DFT results

r²SCAN+rVV10 run on rhombohedral Cs3 Hf1 La3 S8 (R3̄m) finished: E_above_hull = 40 meV per atom, E_coh = 5.19 eV atom⁻¹, volumetric mass density = 4.25 g/cm3, DFT+SOC formation energy = -2.105 eV atom⁻¹
r²SCAN+rVV10 run on orthorhombic Ag2 Cl4 Li1 Rb1 (I222) finished: E_above_hull = 22 meV per atom, E_coh = 3.17 eV atom⁻¹, volumetric mass density = 3.83 g/cm3
r²SCAN+U+rVV10 run on cubic Ca1 Cl6 Cs2 Mn1 (Fm3̄m) finished: E_above_hull = 0.0 meV per atom, volumetric mass density = 3.34 g/cm3
r2SCAN meta-GGA run on orthorhombic F2 K4 O1 (Pbam) finished: E_above_hull = 32 meV per atom, E_coh = 3.28 eV atom⁻¹, volumetric mass density = 2.42 g/cm3